Calculated properties

amorphous Si70Al20Ca10 oxynitride with 42% N | r²SCAN (remark: a learned potential made the glass) | zero-frequency dielectric constant: 7.854
K$_3$VO$_2$S$_2$ [No. 14] | r2SCAN shifted to the HSE06 gap | RI (λ = 589 nm, ⊥ ab plane): 1.91 | refractive index along the a axis at 589 nm: 1.95 | RI at 589 nm (along b): 2.08